Simulation summary

## BaAg2SiTe3Se (P1), electrons
r2SCAN + spin-orbit coupling results
remark: The undoped crystal's own electrons and holes change the coefficient by 10 μV/K or more up to 10¹⁸ per cm³ at 300 K, up to 10¹⁹ at 600 K and up to 10¹⁹ at 900 K, and the second set's often at heavier doping and lower temperature too. Those values, of which some even have their sign reversed, hang on the gap, and on giving electrons and holes the same relaxation time. r2SCAN usually makes a gap too narrow. HSE06 gives these bands a gap of 0.55 eV
highest power factor over relaxation time (300 K): 3.8 ×10¹⁰ W/(m K² s)
highest power factor over relaxation time (600 K): 12 ×10¹⁰ W/(m K² s)
highest power factor over relaxation time (900 K): 20 ×10¹⁰ W/(m K² s)

## Ag4HfTe4 (I-42m), electrons
HSE06 + spin-orbit coupling results
highest power factor over relaxation time (300 K): 13 ×10¹⁰ W/(m K² s)
highest power factor over relaxation time (600 K): 22 ×10¹⁰ W/(m K² s)
highest power factor over relaxation time (900 K): 30 ×10¹⁰ W/(m K² s)

## orthorhombic Ca2ZnP2 (Cmc2_1), electrons in the conduction band
HSE06 + spin-orbit coupling results
highest power factor over relaxation time (300 K): 8.2 ×10¹⁰ W/(m K² s)
highest power factor over relaxation time (600 K): 22 ×10¹⁰ W/(m K² s)
highest power factor over relaxation time (900 K): 37 ×10¹⁰ W/(m K² s)

## rhombohedral ordered ZnSe0.25S0.75 (R3m), hole carriers
r2SCAN + spin-orbit coupling results
highest power factor over relaxation time (300 K): 3.7 ×10¹⁰ W/(m K² s)
highest power factor over relaxation time (600 K): 10 ×10¹⁰ W/(m K² s)
highest power factor over relaxation time (900 K): 19 ×10¹⁰ W/(m K² s)